First-principles data

| Compound | Space group | Functional | Result |
|---|---|---|---|
| C4Nb3Y2 | C2/m, no. 12 | PET-OMAD-S (machine-learned potential) | cell volume (18 atoms) 249.2 Å³; volume per atom 13.85 Å³ |
| Mo2Si6W | C222, no. 21 | PET-OMat-S (machine-learned potential) | cell volume 244.0 Å³; number of atoms in the cell 18; volume per atom 13.56 Å³ |
| Zn7SSe6 | Imm2 | Stillinger-Weber (force field) | unit-cell volume (28 atoms) 626.6 Å³ |
| CoMg3O36V16 | I4, no. 79 | r2SCAN+U | cell volume V 1288 Å³; number of formula units Z 2 |
| CdCN2 | R-3m | DFT (PBEsol) | conventional cell volume (hexagonal axes, Z = 3) 157.3 Å³ |
| YCu3P | P4mm | DFT (PBEsol) | conventional cell volume 74.32 Å³; number of atoms in the cell 5; volume per atom 14.86 Å³ |
| Cu3O12Ta2Ti2 | C2/m, no. 12 | r2SCAN+U | cell volume 413.1 Å³; number of formula units Z 2; volume per atom 10.87 Å³ |
| titanium dioxide (TiO2) | P6_222, no. 180 | Buckingham (force field) | cell volume V (Z = 3) 192.6 Å³; volume per atom 21.40 Å³ |
| BaO4Sr3 | Pm-3m, no. 221 | MS-B86bl | cell volume 151.1 Å³; number of formula units Z 1; volume per atom 18.89 Å³ |
| AgLa2Sb4Zn | P-4m2, no. 115 | DFT (PBE) | unit-cell volume 213.4 Å³; number of atoms in the cell 8 |
| Ba2Ca2CsH5S4Sr2 | I4/mmm, no. 139 | DFT (r2SCAN) | unit cell volume (Z = 2) 754.6 Å³ |
| AgInMnTe3 | P1, no. 1 | hybrid DFT (HSE06) | unit-cell volume 202.0 Å³; number of formula units Z 1 |
| MgP2O6 | C2/c | DFT (r2SCAN) | conventional cell volume 846.7 Å³; number of atoms in the cell 72 |
| HgPbSeSn2Te3 | Amm2, no. 38 | DFT (LDA) | cell volume V (16 atoms) 463.0 Å³ |
| In2Ir | I4/mcm, no. 140 | MACE-MPA-0 (machine-learned potential) | conventional cell volume 248.7 Å³; number of formula units Z 4 |
| CoNi5Rh4 | C2/m | DFT (r2SCAN) | cell volume 242.4 Å³; number of formula units Z 2; volume per atom 12.12 Å³ |
| BiLa2LiO6 | P2_1/c, no. 14 | DFT (PBE) | cell volume 283.4 Å³; number of formula units Z 2 |
| Pb2S3Sr | P-3m1, no. 164 | AM05 | volume of the conventional unit cell (6 atoms) 160.4 Å³; volume per atom 26.73 Å³ |
| Cd8CuHg2MoSe4Te8 | Cm, no. 8 | r2SCAN+rVV10 | cell volume V (Z = 2) 1499 Å³ |
| Bi3Dy5 | Pnma, no. 62 | r2SCAN+rVV10 | volume of the conventional unit cell 918.1 Å³; number of atoms in the cell 32 |
| CInTiV | P-3m1, no. 164 | DFT (r2SCAN) | unit-cell volume (Z = 2) 113.1 Å³ |
| magnesium indium sulfide (MgIn2S4) | P-3m1, no. 164 | DFT (r2SCAN) | volume of the conventional unit cell 170.5 Å³; number of atoms in the cell 7; volume per atom 24.36 Å³ |
| CeCs2O8P2 | P-3, no. 147 | DFT (r2SCAN) | cell volume 264.4 Å³; number of atoms in the cell 13; volume per atom 20.34 Å³ |
| AlBCs2S4 | P-1, no. 2 | r2SCAN+rVV10 | volume of the unit cell 445.6 Å³; number of formula units Z 2 |